Computed values

TeBr2 in P4_2/mnm, No. 136; rev-vdW-DF2; unit-cell volume 243.4 Å³; number of formula units Z 2
corundum-type In2O3 in R-3c; MACE-MPA-0 (machine-learned potential); volume of the unit cell (hexagonal axes) 397.1 Å³; number of atoms in the cell 30
NiTi2HfSi4 in Pm, No. 6; DFT-PBEsol; volume of the conventional unit cell 115.0 Å³; number of atoms in the cell 8
RhCaP in P6_3/mmc, No. 194; MS-B86bl; volume of the unit cell (Z = 2) 119.7 Å³
GaAl4P5 in Imm2; GFN1-xTB (tight binding); volume of the conventional unit cell 432.4 Å³; number of atoms in the cell 20; volume per atom 21.62 Å³
Pb3La3TlGa2 in P3; PET-OMAD-S (machine-learned potential); volume of the unit cell 248.5 Å³; number of formula units Z 1
TiSnSr2O6 in I4/m, No. 87; MACE-MPA-0 (machine-learned potential); cell volume (Z = 2) 258.4 Å³
BaInGa2Sn in Imm2; DFT-r2SCAN; conventional cell volume 269.6 Å³; number of atoms in the cell 10
MnK2Cl4Br2 in I4/mmm, No. 139; DFT-HSE06; volume of the unit cell 510.1 Å³; number of atoms in the cell 18
Al5IrOsRe3 in P4mm, No. 99; DFT-r2SCAN; unit cell volume 278.6 Å³; number of formula units Z 2
CuSnCd2O4 in P4mm, No. 99; r2SCAN+D3(BJ); conventional cell volume 109.7 Å³; number of formula units Z 1
3C-AlN; DFT-PBE; unit cell volume (Z = 4) 85.25 Å³
LaCa2N2 in P-3m1, No. 164; r2SCAN+rVV10; unit-cell volume (5 atoms) 109.8 Å³
Si3GeSn2 in Imm2, No. 44; MACE-MPA-0 (machine-learned potential); unit cell volume (12 atoms) 305.5 Å³
tetragonal NbYO4; DFT-PBEsol; cell volume 291.1 Å³; number of formula units Z 4
CaSnC2O6 in R-3; TM; cell volume V (hexagonal axes) 393.0 Å³; number of atoms in the cell 30; volume per atom 13.10 Å³
rutile (TiO2); LDA+U; unit-cell volume 62.08 Å³; number of atoms in the cell 6
Sn4CuLiZrHf in Pmm2, No. 25; optB86b-vdW; conventional cell volume 161.1 Å³; number of formula units Z 1
AlSi6 in P-3m1, No. 164; DFT-r2SCAN; conventional cell volume 1558 Å³; number of atoms in the cell 77
Ag2RaGeS4 in I-42m, No. 121; r2SCAN+rVV10; cell volume 384.3 Å³; number of atoms in the cell 16
BaCo2As2 in I4/mmm; CHGNet 0.3.0 (machine-learned potential); unit cell volume (10 atoms) 199.2 Å³; volume per atom 19.93 Å³
Ti5N4 in P-1, No. 2; DFT-r2SCAN; unit cell volume 189.0 Å³; number of atoms in the cell 18
Fe5Pt4Au in P4/mmm; DFT-r2SCAN; unit cell volume (10 atoms) 141.1 Å³
Fe5Nb4MgSb5 in I-4, No. 82; DFT-r2SCAN; unit-cell volume (Z = 2) 537.3 Å³; volume per atom 17.91 Å³